First-principles data

* BaSrRhAs (space group Amm2): r²SCAN+rVV10 onset of interband transitions 0.43 eV, solar absorptivity of the opaque material 57 %, light transmittance τ_v of a 10 nm layer 27 %, width of the hyperbolic frequency range 0.00 eV, average interband dielectric loss factor ε″ over the 800–2500 nm band 6.3
* Ag4OF2 (space group I4/mmm): r²SCAN onset of interband transitions 1.78 eV, solar absorptivity of the opaque material 81 %, light transmittance τ_v of a 10 nm layer 71 %, width of the hyperbolic frequency range 0.00 eV, average interband dielectric loss factor ε″ over the 800–2500 nm band 0.01